We ran PET-OMat-S+D3(BJ) (machine-learned potential) on GdKTe4 (P4/nbm, #125) and found that its conventional cell volume (12 atoms) is 398.5 Å³ and its volume per atom is 33.21 Å³.
We ran PET-OMat-S (machine-learned potential) on corundum-type In2O3 (R-3c, #167) and found that its unit-cell volume (hexagonal axes, 30 atoms) is 398.5 Å³.
We ran r2SCAN on CaCdHf2O6 (R-3) and found that its volume of the unit cell (hexagonal axes) is 798.6 Å³, its number of atoms in the cell is 60 and its volume per atom is 13.31 Å³.
We ran r2SCAN on B2 NbRu (Pm-3m, #221) and found that its cell volume V is 31.66 Å³ and its number of atoms in the cell is 2.
We ran r2SCAN+rVV10 on Ba3NbP4 (Pnma, #62) and found that its unit cell volume is 921.9 Å³, its number of atoms in the cell is 32 and its volume per atom is 28.81 Å³.
We ran r2SCAN on AgF3Hg (R3c, #161) and found that its unit cell volume (hexagonal axes) is 436.5 Å³ and its number of atoms in the cell is 30.
We ran r2SCAN+rVV10 on AgScSi (F-43m, #216) and found that its unit cell volume (12 atoms) is 236.5 Å³.
When C10H11Cl4CuN3 (P-1, #2) is calculated with r2SCAN+rVV10, the unit cell volume (58 atoms) is 669.9 Å³ and the volume per atom is 11.55 Å³.
When CdPbSe2Sn2Te2 (Pmmm, #47) is calculated with r2SCAN, the volume of the conventional unit cell is 234.9 Å³ and the number of atoms in the cell is 8.
We ran PBEsol on Lu3O4S3Sc (Amm2, #38) and found that its conventional cell volume is 331.6 Å³ and its number of atoms in the cell is 22.
We ran r2SCAN on AuNiP2Sr2 (P-6m2, #187) and found that its unit cell volume is 129.9 Å³, its number of formula units Z is 1 and its volume per atom is 21.65 Å³.
When B4CO4 (I-4, #82) is calculated with PBEsol, the unit cell volume (Z = 2) is 119.7 Å³.
We ran HSE06 on CoTi2 (I4/mcm, #140) and found that its cell volume V (Z = 4) is 175.6 Å³.
When MnRh3 (Pm-3m, #221) is calculated with r2SCAN, the cell volume V (4 atoms) is 54.88 Å³.
We ran BEEF-vdW on CdGeO6Te (P312, #149) and found that its unit cell volume is 113.9 Å³, its number of atoms in the cell is 9 and its volume per atom is 12.65 Å³.
When Ca2Cl2S (R-3m, #166) is calculated with r2SCAN+D4, the cell volume V (hexagonal axes) is 389.6 Å³ and the number of atoms in the cell is 15.
When Fe3GaIr4 (P4/mmm, #123) is calculated with HISS, the unit cell volume is 108.8 Å³, the number of formula units Z is 1 and the volume per atom is 13.60 Å³.
We ran r2SCAN on AsAtI2Ra3 (Pmmm, #47) and found that its unit cell volume (7 atoms) is 365.3 Å³.
We ran rVV10 on beta-ITe and found that its cell volume (Z = 8) is 632.5 Å³.
We ran r2SCAN on B20Ni21Sn (Pm-3m, #221) and found that its conventional cell volume (Z = 1) is 362.5 Å³ and its volume per atom is 8.630 Å³.
When Pd5Cu3 (P63/mcm) is calculated with EAM (force field), the conventional cell volume is 224.6 Å³ and the number of atoms in the cell is 16.
When InO3Sc (R32, #155) is calculated with PBEsol, the unit cell volume (hexagonal axes) is 364.4 Å³, the number of atoms in the cell is 30 and the volume per atom is 12.15 Å³.
We ran SevenNet-l3i5 (machine-learned potential) on O6Pb2SnTi (Pmm2, #25) and found that its conventional cell volume is 137.9 Å³ and its number of formula units Z is 1.
We ran PET-OMAD-S (machine-learned potential) on Zr2NbN3 (P-3m1) and found that its unit cell volume (6 atoms) is 68.02 Å³ and its volume per atom is 11.34 Å³.